DFT results

At the r2SCAN+rVV10 level, C10H9NO3 in No. 2 shows an electron mass (along b) of 1.2 m_e and an electron mass (at 10° from c) of 15 m_e.
According to DFT-r2SCAN, VCr3B2 in Fmm2 (-0.8% uniaxial strain along [001]) has a volume of 9 Å³ per atom.
According to DFT-r2SCAN, ScMgSe2 in No. 123 (treated as non-magnetic) has an energy of formation of -1.6 eV per atom.
At the DFT-r2SCAN level, CaFe2O4-type Y2SrO4 (T = 600 K) shows a cubic forces at classical thermal displacements percent of harmonic of 20, a four phonon percent of heat carrying phonons scattering of 17 and a tunnelling percent of conductivity of 26.
At the HSE06 with spin–orbit coupling level, positive charge carriers (holes) in Sn4CaTe5 in No. 71 shows a highest power factor over relaxation time (300 K) of 16 ×10¹⁰ W/(m K² s), a highest power factor over relaxation time (600 K) of 42 ×10¹⁰ W/(m K² s) and a highest power factor over relaxation time (900 K) of 67 ×10¹⁰ W/(m K² s).
According to DFT-r2SCAN, Rh2PtSn2 in Cmc21 has a shear modulus of 30.0 GPa, a Young's modulus of 84.8 GPa, a Poisson ratio of 0.41, a density of 12.4 g/cm³, a hydrostatic bulk modulus of 156 GPa and a universal anisotropy index of 4.7.
At the DFT-r2SCAN level, ZrTa4Mn5 in P4/mmm shows a states at the Fermi level per eV per atom of its element (Zr 4d) of 0.18, a states at the Fermi level per eV per atom of its element (Ta 5d) of 0.11 and a states at the Fermi level per eV per atom of its element (Mn 3d) of 0.44.
According to DFT-r2SCAN, the (Ge_{Ga}–C_{O}) defect complex in beta-Ga2O3 has a lowest energy found relative to the nearest pair (charge -1, 3.4 Å apart) of 0.88 eV, a lowest energy found relative to the nearest pair (charge -1, 3.57 Å apart) of 0.98 eV, a lowest energy found relative to the nearest pair (charge -1, 4.23 Å apart) of 0.89 eV, a lowest energy found relative to the nearest pair (charge -1, 4.34 Å apart) of 0.85 eV and a lowest energy found relative to the nearest pair (charge -1, 4.41 Å apart) of 1.03 eV.
According to DFT-r2SCAN, Ba2Zn4AlGe3 in P-4m2 has a states at the Fermi level per eV per atom of its element (Ba 5d) of 0.26, a states at the Fermi level per eV per atom of its element (Zn 3d) of 0.011, a states at the Fermi level per eV per atom of its element (Al 3p) of 0.41, a states at the Fermi level per eV per atom of its element (Ge 4s) of 0.027 and a states at the Fermi level per eV per atom of its element (Ge 4p) of 0.30.
According to DFT-r2SCAN, CaSe2O5 in No. 60 has a field gradient Vzz (Ca) of 1.13 ×10²¹ V/m², a field gradient's asymmetry (Ca) of 0.48, a quadrupole coupling size (Ca) of 1.11 MHz, a highest NQR line (Ca) of 0.233 MHz, a field gradient Vzz (Se) of -37.1 ×10²¹ V/m² and a field gradient's asymmetry (Se) of 0.48.
According to DFT-r2SCAN, Al2Ga2Ba in No. 139 has a states at the Fermi level per eV per atom of its element (Ba 5d) of 0.23, a states at the Fermi level per eV per atom of its element (Ga 4s) of 0.038, a states at the Fermi level per eV per atom of its element (Ga 4p) of 0.20 and a states at the Fermi level per eV per atom of its element (Al 3p) of 0.15.
According to r2SCAN with spin–orbit coupling, electrons in Ba3AsN in P63/mmc (remark: The undoped crystal's own electrons and holes change the coefficient by 10 μV/K or more up to 10¹⁸ per cm³ at 900 K, and the second set's often at heavier doping and lower temperature too. Those values hang on the gap, and on giving electrons and holes the same relaxation time. r2SCAN usually makes a gap too narrow. HSE06 gives these bands a gap of 1.40 eV) has a highest power factor over relaxation time (300 K) of 6.1 ×10¹⁰ W/(m K² s), a highest power factor over relaxation time (600 K) of 20 ×10¹⁰ W/(m K² s) and a highest power factor over relaxation time (900 K) of 42 ×10¹⁰ W/(m K² s).